{"compound": "wurtzite aluminum nitride", "space_group": "P6_3mc, no. 186", "system": "beryllium substituting for aluminum", "method": "the study of a defect (r²SCAN, against HSE06's band edges, with one trapped carrier's self-interaction removed)", "E_peak of the acceptor emission [eV]": 3.14, "defect formation energy (DFE) with EF at the center of the band gap, under defect-favoring growth conditions [eV]": 0.98}